| formula | symmetry | method | remark | result |
|---|---|---|---|---|
| NaAgMnBr6 | P312 | r²SCAN+U+rVV10 | - | volume of the unit cell 252.5 Å³; number of formula units Z 1 |
| CoAu2O5 | P-1 | r2SCAN meta-GGA | - | unit-cell volume (Z = 4) 454.4 Å³ |
| tetragonal Sb2Sn | P4/nmm, no. 129 | r²SCAN+rVV10 | - | volume of the unit cell 171.4 Å³; number of atoms in the cell 6 |
| monoclinic BiCuO6Te | Pc, no. 7 | r2SCAN meta-GGA | - | unit cell volume 224.1 Å³; number of atoms in the cell 18; volume per atom 12.45 Å³ |
| calcite-type GaBO3 | R-3c | r²SCAN+D3 | - | cell volume (hexagonal axes, 30 atoms) 255.6 Å³; volume per atom 8.520 Å³ |
| monoclinic CdCs2HSb | P2_1/m, no. 11 | PET-OMat-S (machine-learned potential) | - | cell volume V (10 atoms) 404.6 Å³; volume per atom 40.46 Å³ |
| monoclinic AsBiS6Sb2 | Cm, no. 8 | DFT-LDA | doubtful: it relaxed to a cell whose proportions differ from the given one's by over 8% | cell volume V 447.8 Å³; number of formula units Z 2 |
| MgCuIn | F-43m | MS2 | - | volume of the unit cell 235.9 Å³; number of atoms in the cell 12; volume per atom 19.66 Å³ |
| PdSiBr7 | P-1 | r2SCAN meta-GGA | - | volume of the conventional unit cell (Z = 2) 603.7 Å³; volume per atom 33.54 Å³ |
| Y3Sc2Ga3O12 | Ia-3d | r2SCAN meta-GGA | - | unit cell volume 1946 Å³; number of atoms in the cell 160; volume per atom 12.16 Å³ |
| cubic BaO12Os2Sr3Y2 | Pn-3, no. 201 | r2SCAN meta-GGA | - | unit cell volume 562.0 Å³; number of formula units Z 2 |
| rhombohedral CGePbSn | R3m, no. 160 | rev-vdW-DF2 | - | conventional cell volume (hexagonal axes) 290.8 Å³; number of atoms in the cell 12; volume per atom 24.24 Å³ |
| Co3Ni4Pt | Amm2 | r2SCAN meta-GGA | - | volume of the unit cell 181.3 Å³; number of atoms in the cell 16; volume per atom 11.33 Å³ |
| hexagonal CaCl6Pb2 | P-62m, no. 189 | vdW-DF-cx | - | unit-cell volume (9 atoms) 212.3 Å³ |
| monoclinic Al2S3 | Cc, no. 9 | PET-OMat-S+D3(BJ) (machine-learned potential) | - | conventional cell volume (Z = 4) 418.6 Å³; volume per atom 20.93 Å³ |
| rhombohedral ordered In0.2Ga0.8As0.6Sb0.4 | R3m, no. 160 | DFT (PBEsol) | - | cell volume (hexagonal axes, 30 atoms) 783.5 Å³ |